Simulation summary

crystal, symmetry, method, result
tetragonal Cd₄SnSe₅, I4/mmm, r²SCAN, unit-cell volume 477.1 Å³; number of formula units Z 2
trigonal LiYMg₂Sn₂, P3̄m1, r²SCAN, unit-cell volume 140.1 Å³; number of atoms in the cell 6; volume per atom 23.35 Å³